Within r2SCAN, ZrRu2Ge (Fm-3m) is found to have a conventional cell volume (16 atoms) of 244.0 Å³.

ZrPd2Zn (P63/mmc) was studied in PBEsol, where its conventional cell volume equals 132.7 Å³ and its number of formula units Z equals 2.

Within r²SCAN+D4, AuAlS2 (P2/c) is found to have a conventional cell volume (Z = 2) of 148.5 Å³.

Within LDA, CrB-type zirconium monosilicide is found to have a conventional cell volume of 136.0 Å³ and a number of formula units Z of 4.

Within vdW-DF-C09, Ge3Si3N8 (Pm) is found to have a conventional cell volume (14 atoms) of 162.5 Å³ and a volume per atom of 11.61 Å³.

Within revPBE, Cu2AsF (P-4m2) is found to have a conventional cell volume of 65.66 Å³, a number of atoms in the cell of 4 and a volume per atom of 16.42 Å³.

Within PBEsol, SnF3 (Fm-3m) is found to have a conventional cell volume of 656.6 Å³, a number of atoms in the cell of 32 and a volume per atom of 20.52 Å³.

Ga4AlSb5 (R3m) was studied in PET-MAD-S 1.6+D3(BJ) (machine-learned potential), where its conventional cell volume (hexagonal axes) equals 856.4 Å³ and its number of formula units Z equals 3.

Na2RhO2F (P-3m1) was studied in SOGGA11, where its conventional cell volume equals 72.83 Å³ and its number of atoms in the cell equals 6.

Within r2SCAN, GaY2N3 (P3m1) is found to have a conventional cell volume of 191.4 Å³ and a number of atoms in the cell of 12.

Within PBEsol, Hf4Si3Ge (Pm-3m) is found to have a conventional cell volume (8 atoms) of 151.1 Å³.

Within PBE, W (Im-3m) is found to have a conventional cell volume of 31.90 Å³, a number of atoms in the cell of 2 and a volume per atom of 15.95 Å³.